Simulation summary

MgGeO3 (magnesium metagermanate) (#155)
functional: DFT (PBE)
unit cell volume (hexagonal axes): 299.7 Å³
number of formula units Z: 6

Sr2AgO2Cl (R-3m)
functional: r2SCAN meta-GGA
unit cell volume (hexagonal axes): 398.9 Å³
number of atoms in the cell: 18

HfPdAgAl (F-43m)
functional: r2SCAN+rVV10
unit cell volume (16 atoms): 267.2 Å³

B4Al2P5As (#25)
functional: PET-MAD-S 1.6 (machine-learned potential)
unit cell volume (12 atoms): 174.9 Å³

In2Hg2Te (#166)
functional: optB86b-vdW
unit cell volume (hexagonal axes): 439.3 Å³
number of formula units Z: 3

Ru3RhTl4O14 (#51)
functional: r2SCAN meta-GGA
unit cell volume: 532.0 Å³
number of formula units Z: 2

CuTiHf (#129)
functional: DFT (PBEsol)
unit cell volume (6 atoms): 98.53 Å³

zinc-blende ZnSe (F-43m)
functional: PBE+D3(BJ)
unit cell volume: 180.4 Å³
number of atoms in the cell: 8